DFT results

r2SCAN run on Cl3 Nd1 O12 [P6_3/m, No. 176] finished: entropy of lattice vibrations at 50 K = 38 J/(mol K), entropy of lattice vibrations at 100 K = 109 J/(mol K), entropy of lattice vibrations at 200 K = 224 J/(mol K), entropy of lattice vibrations at 298 K = 317 J/(mol K), entropy of lattice vibrations at 600 K = 525 J/(mol K), entropy of lattice vibrations at 1000 K = 709 J/(mol K)
r2SCAN run on B13N2 [C2/m] finished: entropy of lattice vibrations at 50 K = 0 J/(mol K), entropy of lattice vibrations at 100 K = 6 J/(mol K), entropy of lattice vibrations at 200 K = 36 J/(mol K), entropy of lattice vibrations at 298 K = 84 J/(mol K), entropy of lattice vibrations at 600 K = 243 J/(mol K), entropy of lattice vibrations at 1000 K = 405 J/(mol K)
r2SCAN+rVV10 run on β-Ti(H2PO4)(PO4) finished: entropy of lattice vibrations at 50 K = 13 J/(mol K), entropy of lattice vibrations at 100 K = 47 J/(mol K), entropy of lattice vibrations at 200 K = 120 J/(mol K), entropy of lattice vibrations at 298 K = 186 J/(mol K), entropy of lattice vibrations at 600 K = 344 J/(mol K), entropy of lattice vibrations at 1000 K = 485 J/(mol K)
r2SCAN+U run on copper chromium oxide CuCr2O4 [I4_1/amd, No. 141] finished: entropy of lattice vibrations at 50 K = 6.3 J/(mol K), entropy of lattice vibrations at 100 K = 24.5 J/(mol K), entropy of lattice vibrations at 200 K = 70.7 J/(mol K), entropy of lattice vibrations at 298 K = 115.5 J/(mol K), entropy of lattice vibrations at 600 K = 218.4 J/(mol K), entropy of lattice vibrations at 1000 K = 303.1 J/(mol K) [observed: standard entropy 129.8 J/(mol K) (298 K)]
r2SCAN run on CuScW2O8 [P-1] finished: entropy of lattice vibrations at 50 K = 34 J/(mol K), entropy of lattice vibrations at 100 K = 82 J/(mol K), entropy of lattice vibrations at 200 K = 178 J/(mol K), entropy of lattice vibrations at 298 K = 258 J/(mol K), entropy of lattice vibrations at 600 K = 434 J/(mol K), entropy of lattice vibrations at 1000 K = 580 J/(mol K)
r2SCAN+rVV10 run on Ca1 O6 Te2 Zn1 [C2/c, No. 15] finished: entropy of lattice vibrations at 50 K = 31 J/(mol K), entropy of lattice vibrations at 100 K = 85 J/(mol K), entropy of lattice vibrations at 200 K = 179 J/(mol K), entropy of lattice vibrations at 298 K = 252 J/(mol K), entropy of lattice vibrations at 600 K = 404 J/(mol K), entropy of lattice vibrations at 1000 K = 525 J/(mol K)
r2SCAN+U run on Ag3MnF8 [R-3] finished: entropy of lattice vibrations at 50 K = 56 J/(mol K), entropy of lattice vibrations at 100 K = 138 J/(mol K), entropy of lattice vibrations at 200 K = 271 J/(mol K), entropy of lattice vibrations at 298 K = 370 J/(mol K), entropy of lattice vibrations at 600 K = 564 J/(mol K), entropy of lattice vibrations at 1000 K = 713 J/(mol K)
r2SCAN run on Cr2AlC MAX phase [P6_3/mmc, No. 194] finished: entropy of lattice vibrations at 50 K = 1.2 J/(mol K), entropy of lattice vibrations at 100 K = 10.8 J/(mol K), entropy of lattice vibrations at 200 K = 41.2 J/(mol K), entropy of lattice vibrations at 298 K = 68.8 J/(mol K), entropy of lattice vibrations at 600 K = 128.8 J/(mol K), entropy of lattice vibrations at 1000 K = 177.6 J/(mol K)
r2SCAN run on lanthanum scandium sulfide LaScS3 [Pnma, No. 62] finished: entropy of lattice vibrations at 50 K = 12.5 J/(mol K), entropy of lattice vibrations at 100 K = 44.5 J/(mol K), entropy of lattice vibrations at 200 K = 105.0 J/(mol K), entropy of lattice vibrations at 298 K = 148.5 J/(mol K), entropy of lattice vibrations at 600 K = 231.5 J/(mol K), entropy of lattice vibrations at 1000 K = 294.5 J/(mol K)
r2SCAN run on YAl3O6 [C2/c] finished: entropy of lattice vibrations at 50 K = 4 J/(mol K), entropy of lattice vibrations at 100 K = 23 J/(mol K), entropy of lattice vibrations at 200 K = 81 J/(mol K), entropy of lattice vibrations at 298 K = 140 J/(mol K), entropy of lattice vibrations at 600 K = 279 J/(mol K), entropy of lattice vibrations at 1000 K = 397 J/(mol K)
r2SCAN run on antiperovskite Mn3PdN [Pm-3m] finished: entropy of lattice vibrations at 50 K = 10.0 J/(mol K), entropy of lattice vibrations at 100 K = 40.5 J/(mol K), entropy of lattice vibrations at 200 K = 96.0 J/(mol K), entropy of lattice vibrations at 298 K = 137.0 J/(mol K), entropy of lattice vibrations at 600 K = 217.5 J/(mol K), entropy of lattice vibrations at 1000 K = 279.5 J/(mol K)
r2SCAN run on sodium gallium oxide NaGaO2 [R-3m, No. 166] finished: entropy of lattice vibrations at 50 K = 2.0 J/(mol K), entropy of lattice vibrations at 100 K = 12.8 J/(mol K), entropy of lattice vibrations at 200 K = 44.0 J/(mol K), entropy of lattice vibrations at 298 K = 72.4 J/(mol K), entropy of lattice vibrations at 600 K = 133.2 J/(mol K), entropy of lattice vibrations at 1000 K = 182.4 J/(mol K)
r2SCAN+U run on BaCoRhO6 [P1] finished: entropy of lattice vibrations at 50 K = 18.0 J/(mol K), entropy of lattice vibrations at 100 K = 52.2 J/(mol K), entropy of lattice vibrations at 200 K = 121.5 J/(mol K), entropy of lattice vibrations at 298 K = 181.8 J/(mol K), entropy of lattice vibrations at 600 K = 315.0 J/(mol K), entropy of lattice vibrations at 1000 K = 424.8 J/(mol K)
r2SCAN run on Mn5Si3-type Y5Si3 finished: entropy of lattice vibrations at 50 K = 25.6 J/(mol K), entropy of lattice vibrations at 100 K = 88.0 J/(mol K), entropy of lattice vibrations at 200 K = 193.6 J/(mol K), entropy of lattice vibrations at 298 K = 266.4 J/(mol K), entropy of lattice vibrations at 600 K = 400.8 J/(mol K), entropy of lattice vibrations at 1000 K = 502.4 J/(mol K)
r2SCAN+rVV10 run on barium bismuth fluoride Ba5Bi3F [I4/mcm, No. 140] finished: entropy of lattice vibrations at 50 K = 114.3 J/(mol K), entropy of lattice vibrations at 100 K = 234.0 J/(mol K), entropy of lattice vibrations at 200 K = 377.1 J/(mol K), entropy of lattice vibrations at 298 K = 464.4 J/(mol K), entropy of lattice vibrations at 600 K = 620.1 J/(mol K), entropy of lattice vibrations at 1000 K = 734.4 J/(mol K)
r2SCAN run on cadmium zinc oxide CdZn2O3 [Cc, No. 9] finished: entropy of lattice vibrations at 50 K = 16.2 J/(mol K), entropy of lattice vibrations at 100 K = 47.4 J/(mol K), entropy of lattice vibrations at 200 K = 102.6 J/(mol K), entropy of lattice vibrations at 298 K = 147.6 J/(mol K), entropy of lattice vibrations at 600 K = 241.2 J/(mol K), entropy of lattice vibrations at 1000 K = 315.0 J/(mol K)
r2SCAN run on barium palladium fluoride Ba2PdF6 [Cmce, No. 64] finished: entropy of lattice vibrations at 50 K = 36.0 J/(mol K), entropy of lattice vibrations at 100 K = 98.1 J/(mol K), entropy of lattice vibrations at 200 K = 205.2 J/(mol K), entropy of lattice vibrations at 298 K = 281.7 J/(mol K), entropy of lattice vibrations at 600 K = 429.3 J/(mol K), entropy of lattice vibrations at 1000 K = 541.8 J/(mol K)
r2SCAN+rVV10 run on C4H6O4 [P2_1/c, No. 14] finished: entropy of lattice vibrations at 50 K = 15 J/(mol K), entropy of lattice vibrations at 100 K = 46 J/(mol K), entropy of lattice vibrations at 200 K = 102 J/(mol K), entropy of lattice vibrations at 298 K = 147 J/(mol K), entropy of lattice vibrations at 600 K = 266 J/(mol K), entropy of lattice vibrations at 1000 K = 391 J/(mol K)
r2SCAN run on gold rhodium oxide AuRhO2 [P6_3/mmc, No. 194] finished: entropy of lattice vibrations at 50 K = 9.6 J/(mol K), entropy of lattice vibrations at 100 K = 27.6 J/(mol K), entropy of lattice vibrations at 200 K = 59.6 J/(mol K), entropy of lattice vibrations at 298 K = 86.4 J/(mol K), entropy of lattice vibrations at 600 K = 146.4 J/(mol K), entropy of lattice vibrations at 1000 K = 194.8 J/(mol K)
r2SCAN run on barium yttrium zinc oxide BaY2ZnO5 [Pnma, No. 62] finished: entropy of lattice vibrations at 50 K = 15.3 J/(mol K), entropy of lattice vibrations at 100 K = 55.8 J/(mol K), entropy of lattice vibrations at 200 K = 142.2 J/(mol K), entropy of lattice vibrations at 298 K = 211.5 J/(mol K), entropy of lattice vibrations at 600 K = 354.6 J/(mol K), entropy of lattice vibrations at 1000 K = 465.3 J/(mol K)
r2SCAN run on C3 Ca3 Co1 N3 [P6_3/m, No. 176] finished: entropy of lattice vibrations at 50 K = 16 J/(mol K), entropy of lattice vibrations at 100 K = 58 J/(mol K), entropy of lattice vibrations at 200 K = 140 J/(mol K), entropy of lattice vibrations at 298 K = 206 J/(mol K), entropy of lattice vibrations at 600 K = 346 J/(mol K), entropy of lattice vibrations at 1000 K = 462 J/(mol K)
r2SCAN run on B2 Ba1 Ga2 O7 [Cmcm, No. 63] finished: entropy of lattice vibrations at 50 K = 18 J/(mol K), entropy of lattice vibrations at 100 K = 61 J/(mol K), entropy of lattice vibrations at 200 K = 145 J/(mol K), entropy of lattice vibrations at 298 K = 216 J/(mol K), entropy of lattice vibrations at 600 K = 376 J/(mol K), entropy of lattice vibrations at 1000 K = 515 J/(mol K)
r2SCAN run on Ba2LaSbO6 [R-3] finished: entropy of lattice vibrations at 50 K = 31 J/(mol K), entropy of lattice vibrations at 100 K = 90 J/(mol K), entropy of lattice vibrations at 200 K = 192 J/(mol K), entropy of lattice vibrations at 298 K = 270 J/(mol K), entropy of lattice vibrations at 600 K = 427 J/(mol K), entropy of lattice vibrations at 1000 K = 550 J/(mol K)
r2SCAN run on iridium fluoride IrF4 [Fdd2, No. 43] finished: entropy of lattice vibrations at 50 K = 12.5 J/(mol K), entropy of lattice vibrations at 100 K = 36.5 J/(mol K), entropy of lattice vibrations at 200 K = 82.5 J/(mol K), entropy of lattice vibrations at 298 K = 119.0 J/(mol K), entropy of lattice vibrations at 600 K = 196.0 J/(mol K), entropy of lattice vibrations at 1000 K = 257.0 J/(mol K)